| Compound | Symmetry | Theory | Result |
|---|---|---|---|
| tetragonal Co8 Ge4 Li1 Zn3 | I4/mmm | PET-OMat-S (machine-learned potential) | volume of the conventional unit cell 379.2 Å³; number of atoms in the cell 32 |
| monoclinic Co1 Fe3 S2 Se2 | Pm | PET-OMat-S (machine-learned potential) | unit-cell volume 107.8 Å³; number of atoms in the cell 8; volume per atom 13.48 Å³ |
| InN | F-43m | GGA-PBEsol | volume of the conventional unit cell (Z = 4) 124.2 Å³ |
| monoclinic Nb3 Se8 Ti1 | C2/m | GGA-PBE | unit cell volume (24 atoms) 538.7 Å³; volume per atom 22.45 Å³ |
| orthorhombic Ga1 N1 Nb1 Ta2 | Cmc21 | r²SCAN | conventional cell volume (Z = 4) 286.9 Å³ |
| orthorhombic Cu2 Y1 | Imma | GGA-PBEsol | volume of the conventional unit cell (Z = 4) 205.7 Å³ |
| monoclinic ordered ZnCuSn1.5Si0.5P4 | C2 | r²SCAN | conventional cell volume 666.8 Å³; number of atoms in the cell 32 |
| BiVO3 | Cc | r2SCAN+U | conventional cell volume 247.8 Å³; number of formula units Z 4 |
| cubic In1 Th1 | Fd-3m | GGA-PBEsol | unit-cell volume (16 atoms) 441.9 Å³ |
| LaNi2Al5 | Immm | r²SCAN | unit-cell volume 272.0 Å³; number of formula units Z 2 |
| Mg2SeS | P4/mmm | GGA-PBE | cell volume 77.62 Å³; number of formula units Z 1 |
| tetragonal Ag1 Cs1 Na2 O2 | I4/mmm | r2SCANh | cell volume V 226.8 Å³; number of formula units Z 2 |
| orthorhombic ordered SnSe1.5S0.5 | Pmmn | r2SCAN+rVV10 | cell volume V 340.9 Å³; number of atoms in the cell 12 |
| tetragonal Al1 Nb1 Pd2 | P4/mmm | HSE | unit-cell volume 60.05 Å³; number of formula units Z 1 |
| orthorhombic In1 Ti5 | Amm2 | GGA-PBEsol | cell volume 208.1 Å³; number of formula units Z 2 |
| rhombohedral Ag1 C1 N1 O1 | R3m | GGA-PBEsol | cell volume (hexagonal axes) 174.9 Å³; number of atoms in the cell 12 |